First-principles data

## CaF8Mg2V [Cmmm]
r2SCAN+U results
theoretical band gap: 2.9 eV